DFT results

We ran r2SCAN+U+rVV10 on CuAsBrCl6 [P1, No. 1] and found that its net magnetic moment μ is 0.00 μ_B/atom.
When WYCa2O6 [P21/c, No. 14] is calculated with r2SCAN+U, the net magnetic moment μ is 0.10 μ_B/atom.
We ran LDA on Co2B [I4/mcm] (spins ferromagnetic) and found that its net magnetic moment μ is 0.52 μ_B/atom. In experiments on Co2B (Al2Cu type, I4/mcm), the saturation moment per atom is 0.507 μB (bulk magnetic measurements).
We ran HSE06 on MnVLaP2 [I-4m2, No. 119] (remark: doubtful) and found that its net magnetic moment μ is 0.30 μ_B/atom.
We ran r2SCAN+U on Na2PbPuI8 [P2/m] and found that its net magnetic moment μ is 0.00 μ_B/atom.
When SrGeN2 [P21/c, No. 14] is calculated with r2SCAN, the net magnetic moment μ is 0.00 μ_B/atom.
When CoMg3Cl8 [R-3m, No. 166] is calculated with r2SCAN+U+rVV10, the net magnetic moment μ is 0.00 μ_B/atom.
We ran r2SCAN on GaRhVTi [F-43m, No. 216] and found that its net magnetic moment μ is 0.75 μ_B/atom.
When CeIn3 [Pm-3m] is calculated with revPBE (remark: in its own antiferromagnetic order), the net magnetic moment μ is 0.00 μ_B/atom.
When Y3CeK4Te8 [R-3m, No. 166] is calculated with r2SCAN+rVV10, the net magnetic moment μ is 0.06 μ_B/atom.
We ran PBEsol+SOC on Mn3CeB2 [P6/mmm, No. 191] and found that its net magnetic moment μ is 0.65 μ_B/atom.
We ran r2SCAN on BiCoZr4 [P21/m, No. 11] and found that its net magnetic moment μ is 0.00 μ_B/atom.
When VTcC [Pca21] is calculated with r2SCAN, the net magnetic moment μ is 0.00 μ_B/atom.
When Na2Ti2Sb2O [I4/mmm] is calculated with HSE06+D3 (remark: in its own antiferromagnetic order), the net magnetic moment μ is 0.00 μ_B/atom.
When FeNbO4 [Pna21] is calculated with r2SCAN+U, the net magnetic moment μ is 0.00 μ_B/atom.
When WNiZn2O6 [P21/c, No. 14] is calculated with r2SCAN+U, the net magnetic moment μ is 0.00 μ_B/atom.